First-principles data

At the r2SCAN level, HfSiC2 (Pmn21, No. 31) shows a formation energy of -0.32 eV/atom.